- rhombohedral MgIn₂Se₄ (space group R3̄m): r²SCAN and r²SCAN+rVV10 high-frequency dielectric constant ε_∞ 6.34, ionic dielectric constant 3.99, real part of the refractive index 2.52, optical anisotropy Δn 0.044, sub-bandgap reflectance 0.186, optical polarizability 29.0 Å³ per formula unit
- trigonal CsK₂Yb(PO₄)₂ (space group P3̄m1): hybrid DFT (HSE06) high-frequency dielectric constant ε_∞ 2.64, real part of the refractive index 1.63, optical anisotropy Δn 0.020, sub-bandgap reflectance 0.057, optical polarizability 18.4 Å³ per formula unit
- Y3AgO6 (space group P-1): DFT (r2SCAN) high-frequency dielectric constant ε_∞ 5.18, ionic dielectric constant 10.3, real part of the refractive index 2.28, optical anisotropy Δn 0.488, sub-bandgap reflectance 0.152, optical polarizability 18.7 Å³ per formula unit
- monoclinic Mg₃Be₂N₃F (space group P2₁/m): hybrid DFT (HSE06) high-frequency dielectric constant ε_∞ 3.87, frequency of the softest optical mode at the Brillouin-zone center 124 cm-1
- Sr2CoRuO6 (space group C2/m): r²SCAN+U and HSE06 high-frequency dielectric constant ε_∞ 6.79, ionic dielectric constant 27.9, real part of the refractive index 2.61, optical anisotropy Δn 0.371, sub-bandgap reflectance 0.198, optical polarizability 18.8 Å³ per formula unit
- orthorhombic MgCrVO₄ (space group Imma): HSE06, on the structure from r²SCAN+U high-frequency dielectric constant ε_∞ 4.06
- cubic CuSbF₆ (space group Fm3̄m): hybrid DFT (HSE06) high-frequency dielectric constant ε_∞ 4.45, real part of the refractive index 2.11, optical anisotropy Δn 0.000, sub-bandgap reflectance 0.127, optical polarizability 16.7 Å³ per formula unit
- tetragonal Ca₃SnTe₄ (space group P4/mmm): r²SCAN and r²SCAN+rVV10 high-frequency dielectric constant ε_∞ 12.2, real part of the refractive index 3.50, optical anisotropy Δn 1.027, sub-bandgap reflectance 0.308, optical polarizability 48.3 Å³ per formula unit, highest polar LO phonon frequency 210 cm-1